DFT results

We ran r²SCAN+rVV10 on Fr4Pd (space group Cmcm, No. 63) and found that its net magnetic moment is 0.00 μB per formula unit.
We ran r2SCAN on KNaNdNbO5 (space group P4/nmm, No. 129) (remark: 4f moments left out) and found that its net moment is 0.00 μB/formula unit.